formula  space group  case  method  remark  result
PrHg4Cd2  I4/mmm  -  r²SCAN  -  density 11.76 g cm⁻³; N(E_F) 0.457 per eV per atom
K3YF6  P21/c  -  GGA-PBE  -  enthalpy of formation -3.34 eV/atom
fcc Ca  Fm-3m, No. 225  +1.5% shear strain between [001] and [110]  GGA-PBEsol  -  avg. NN distance r_NN 3.836 Å; shortest Ca–neighbor distance in the first coordination shell 3.836 Å; distance from calcium to the furthest atom in its first coordination sphere 3.877 Å
Zn3STe2  I-4m2, No. 119  -  PBEsol+D3  without LO-TO splitting  highest Γ-point phonon frequency 296 cm⁻¹
PbBi2S4  R-3m, No. 166  -  HSE  -  calculated band gap 1.34 eV
MgPtGe  Pnma, No. 62  -  GGA-PBEsol  -  magnetic moment 0.00 μB per atom
ordered Sn0.5Ge0.25Si0.25(11-20) surface  R3m, No. 160  4.3 Å film, hydrogen-capped  optB86b-vdW  -  surface electron affinity χ 3.32 eV
NbCO4  Cmm2, No. 35  -  r2SCAN+D4  -  magnetic moment 0.00 μB per atom
K2OsO2(OH)4  I4/mmm, No. 139  -  r2SCAN+rVV10, at 0 K, by one route  -  P_s 0.0 μC/cm2
TaOsAl  P4/nmm, No. 129  -  r²SCAN  -  density 14.47 g cm⁻³; decomposition energy ΔE_d (compound minus competing phases) 22 meV/atom; E_coh 7.08 eV/atom; N(E_F) 0.31 per eV per atom
NH4GeH2Cl  P-1  -  r2SCAN+rVV10  -  V/N 11.2 Å3/atom
α-Ti  P63/mmc  -3.6% biaxial strain in the (0001) plane  GGA-PBEsol  without LO-TO splitting  highest Γ-point phonon frequency 220 cm⁻¹
WIrB4  Pmma, No. 51  -  r²SCAN  -  density 12.48 g cm⁻³; decomposition energy ΔE_d (compound minus competing phases) 6 meV/atom; E_coh 6.93 eV/atom; N(E_F) 0.24 per eV per atom
half-Heusler HfPtSn  -  -  HSE  -  calculated band gap 1.24 eV
Nb2InC MAX phase  P63/mmc  -  r2SCAN, for the best-conducting or the mean polarisation  -  lowest plasmon energy for the electric field along the most conductive direction or averaged over directions 17.50 eV
WSe2 containing 10^19.4 Ta atoms/cm³, grown at 1000 °C and anion richness 0.6 (0 = anion-poor, 1 = anion-rich)  -  -  VASP (PBEsol with hybrid band edges)  an upper limit  log10 of the compensating charge concentration in cm⁻³ 12